Computed values

When gamma-MoC (P-6m2) (-1% biaxial strain in the (0001) plane) is calculated with PET-OMAD-S (machine-learned potential), the lowest zone-center optical phonon frequency (negative if imaginary) is 592.4 cm⁻¹.
When Ag2CuGaF6 (No. 12) is calculated with r2SCAN+D4, the lowest zone-center optical phonon frequency (negative if imaginary) is 20.06 cm⁻¹, the orientationally averaged electronic relative permittivity εr,∞ is 3.518 and the orientationally averaged refractive index in the long-wavelength limit is 1.875.
We ran PBEsol on Mg3Sn3S2Se4 (P-3m1) and found that its lowest zone-center optical phonon frequency (negative if imaginary) is 43.08 cm⁻¹.
When La2Br4ICl (Amm2) (at 4 GPa) is calculated with r2SCAN+D4, the lowest zone-center optical phonon frequency (negative if imaginary) is 61.55 cm⁻¹, the orientationally averaged electronic relative permittivity εr,∞ is 4.724 and the orientationally averaged refractive index in the long-wavelength limit is 2.173.
When TiNbN2 (Pmma) is calculated with HSE06, the lowest zone-center optical phonon frequency (negative if imaginary) is 190.5 cm⁻¹.
When SrCdAsI (R-3m) is calculated with rVV10, the lowest zone-center optical phonon frequency (negative if imaginary) is 26.40 cm⁻¹.
When Cs5AuBr4 (No. 139) is calculated with PET-OMat-S (machine-learned potential), the lowest zone-center optical phonon frequency (negative if imaginary) is 13.85 cm⁻¹.
When indium sulfide (In2S3) (No. 167) (-2% (11-20) biaxial strain) is calculated with HSE06, the lowest zone-center optical phonon frequency (negative if imaginary) is 64.28 cm⁻¹.
When C18H8N4O2 (P21/c) (at 2 GPa) is calculated with r2SCAN+D3(BJ), the lowest zone-center optical phonon frequency (negative if imaginary) is 37.87 cm⁻¹.
When Li2GaScO4 (P2/m) is calculated with HSE06, the lowest zone-center optical phonon frequency (negative if imaginary) is 118.2 cm⁻¹.
When trigonal Se (P3121) (+0.75% uniaxial strain along [1-100]) is calculated with MACE-MPA-0+D3(BJ) (machine-learned potential), the lowest zone-center optical phonon frequency (negative if imaginary) is 83.77 cm⁻¹.
We ran LDA on In2Pb (No. 225) and found that its lowest zone-center optical phonon frequency (negative if imaginary) is 81.87 cm⁻¹.
We ran PBEsol on Fe2MnPd (Cmmm) (remark: not the ground state) and found that its lowest zone-center optical phonon frequency (negative if imaginary) is 104.2 cm⁻¹.
We ran PET-MAD-S 1.6 (machine-learned potential) on Cu2HgPbSSe3 (No. 8) and found that its lowest zone-center optical phonon frequency (negative if imaginary) is 36.94 cm⁻¹.
When RbNiSbF6 (No. 143) is calculated with r²SCAN, the lowest zone-center optical phonon frequency (negative if imaginary) is 74.25 cm⁻¹.
We ran PBEsol on MgGa (No. 187) and found that its lowest zone-center optical phonon frequency (negative if imaginary) is 132.4 cm⁻¹.
When CrCo2Zn (No. 225) is calculated with PBEsol, the lowest zone-center optical phonon frequency (negative if imaginary) is 167.9 cm⁻¹.
We ran r²SCAN on cubic boron nitride (uniaxial strain ε = +2.4% along [001]) and found that its lowest zone-center optical phonon frequency (negative if imaginary) is 1007 cm⁻¹, its lattice thermal conductivity at 300 K, averaged over x, y and z is 757.4 W m-1 K-1, its κL perpendicular to c at 300 K is 761.2 W m-1 K-1, its c-axis component of the lattice thermal conductivity tensor at 300 K is 749.9 W m-1 K-1 and its κl,avg (300 K, no isotope scattering) is 1689 W m-1 K-1. Experimentally, unstrained BN (cubic, F-43m) has a thermal conductivity of 760 W/(m K) (300 K) and a thermal conductivity of 6 W/(cm K) (polycrystal). Experimentally, unstrained BN (zinc blende, F-43m) has a thermal conductivity of 7.4 W/(cm K) (300 K, highest experimentally achieved).
When wurtzite InAs (P63mc) (+1.6% uniaxial strain along [0001]) is calculated with vdW-DF2, the lowest zone-center optical phonon frequency (negative if imaginary) is 39.98 cm⁻¹.
We ran PET-OMat-S (machine-learned potential) on nickel germanate (Ni2GeO4) (No. 227) (-1% (001) biaxial strain) and found that its lowest zone-center optical phonon frequency (negative if imaginary) is 147.9 cm⁻¹.
When Ba2CdGa2O6 (C2/m) is calculated with MACE-MPA-0 (machine-learned potential), the lowest zone-center optical phonon frequency (negative if imaginary) is -49.95 cm⁻¹.
We ran r²SCAN on AgInSe2 (R-3m) (-1.5% biaxial strain in the (11-20) plane) and found that its lowest zone-center optical phonon frequency (negative if imaginary) is 37.67 cm⁻¹.
We ran PBEsol on CaAg2SiS4 (I-42m) and found that its lowest zone-center optical phonon frequency (negative if imaginary) is 27.33 cm⁻¹, its orientationally averaged electronic relative permittivity εr,∞ is 6.091, its orientationally averaged refractive index in the long-wavelength limit is 2.468 and its birefringence Δn (ne − no) is -0.031.
When Sr2Zn3Al4Si (No. 115) is calculated with PBEsol, the lowest zone-center optical phonon frequency (negative if imaginary) is -55.41 cm⁻¹.